When YCuO2 (R-3m, No. 166) (temperature: 300) is calculated with Boltzmann equation in the hybrid HSE06, the HSE06 lattice thermal conductivity κ_lat at 300 K, averaged over x, y and z is 24.6 W m-1 K-1, the lattice contribution to the thermal conductivity at 300 K, minimized over direction (Boltzmann equation, HSE06 hybrid functional) is 20.45 W m-1 K-1, the κ_L,max/κ_L,min at 300 K (HSE06, BTE) is 1.60, the HSE06-BTE average phonon linewidth normalized by frequency at 300 K is 1.54 % and the wave-like tunneling fraction of κ_L at 300 K from the Boltzmann transport equation with HSE06 is 1.70 %. We ran HSE06 on CTAS (Ca3Al3TaSi2O14) and found that its formation enthalpy is -3.2 eV per atom. When NH4BeF3 (P2_1/c, No. 14) is calculated with r2SCAN+rVV10, the NLO coefficient d_powder is 0.00 pm/V and the maximum SHG coefficient d for parallel pump and harmonic polarizations is 0.00 pm/V. When KVS2 (R-3m, No. 166) is calculated with HSE06, the computed E_gap is 1.5 eV. We ran r2SCAN on CsTi2SbO6 (P2_1/m, No. 11) and found that its formation enthalpy is -2.7 eV per atom. We ran r2SCAN+rVV10 on a random mixed crystal of Cu2Cd0.4Zn0.6GeTe4 (I-42m, No. 121) and found that its mixing enthalpy is 1.2 meV atom⁻¹, its interaction parameter of mixing Ω_mix is 0.038 eV per shared site, its crystal density is 6.03 g/cm3 and its excess volume over the linear Vegard interpolation between end members is 0.0 %. We ran r2SCAN on Hf4AuC2 (Cmcm, No. 63) and found that its reflectivity at 450 nm is 38 %, its reflectivity at 550 nm is 39 %, its reflectivity at 633 nm is 49 % and its reflectivity at 650 nm is 50 %. We ran LDA on V4CuNi3 (Fmm2, No. 42) and found that its electronic DOS in a window of about ±0.2 eV centered on the Fermi energy is 1.135 states/eV per atom.